First-principles data

magnesium tungsten oxide (Mg₃WO₆) (R3, #146) was studied in r2SCAN, where its magnetization M equals 0.00 μB per atom.
Within r2SCAN, TlAs2O6 (P-31m) is found to have a magnetization M of 0.00 μB per atom.